DFT results

1. Fe2SmC2 (I4/mmm): AM05+U unit cell volume (Z = 2) 114.7 Å³
2. antiperovskite AgMn3N: SevenNet-l3i5 (machine-learned potential) unit cell volume 64.11 Å³, number of atoms in the cell 5
3. Ti2NiAu (P4mm): HSE06 unit cell volume 60.11 Å³, number of atoms in the cell 4
4. Rb2LiLuF6 (Fm-3m): PET-MAD-S 1.6 (machine-learned potential) unit cell volume 601.3 Å³, number of formula units Z 4, volume per atom 15.03 Å³
5. GaAl3Rh4Li8 (P-43m): r2SCAN unit cell volume 210.7 Å³, number of atoms in the cell 16
6. B2 FeCo (Pm-3m): PBEsol unit cell volume (Z = 1) 21.93 Å³, volume per atom 10.96 Å³
7. BaLa2ZnTe5 (I4/mcm): r2SCAN+D4 unit cell volume 1192 Å³, number of atoms in the cell 36
8. MnTi3C2 (P6_3/mmc): r2SCAN unit cell volume 151.4 Å³, number of atoms in the cell 12
9. CrMn2Cl6 (Pnnm): r2SCAN+U+rVV10 unit cell volume 396.9 Å³, number of atoms in the cell 18
10. SnTa2S6 (C2/m): PBE+D3(BJ) unit cell volume (Z = 2) 357.0 Å³
11. HfNF (Pbcm): r2SCAN unit cell volume (Z = 4) 150.2 Å³, volume per atom 12.52 Å³
12. MgMnCu4Al2 (I41/amd): r2SCAN unit cell volume 427.5 Å³, number of atoms in the cell 32
13. hexagonal cobalt(II) sulfide: PBEsol unit cell volume (4 atoms) 47.55 Å³
14. α-titanium aluminum carbide 312: B3LYP unit cell volume (12 atoms) 153.5 Å³, volume per atom 12.79 Å³
15. GaBe8Co (R3m): PBEsol unit cell volume (hexagonal axes) 516.0 Å³, number of formula units Z 6
16. Hf3ScN5 (Pbam): r2SCAN unit cell volume 431.6 Å³, number of formula units Z 4
17. Cu4NaS4 (P-3m1): CHGNet 0.3.0 (machine-learned potential) unit cell volume 153.4 Å³, number of atoms in the cell 9
18. Bi2Tl3Cs (P-62m): r2SCAN+rVV10 unit cell volume 218.7 Å³, number of formula units Z 1, volume per atom 36.45 Å³
19. CrP2O7 (C2): r2SCAN+rVV10 unit cell volume 428.8 Å³, number of formula units Z 4
20. CaTiO3 (calcium titanate) (Pca2_1): r2SCAN unit cell volume 901.6 Å³, number of formula units Z 16
21. InScY2F12 (I-42m): r2SCAN unit cell volume 603.5 Å³, number of formula units Z 2
22. InB2N3 (R-3c): vdW-DF2 unit cell volume (hexagonal axes, 36 atoms) 450.2 Å³
23. AlAgMgTe3 (Cm): r2SCAN unit cell volume (Z = 2) 381.1 Å³
24. Si2CO6 (R-3m): r2SCAN unit cell volume (hexagonal axes) 311.9 Å³, number of formula units Z 3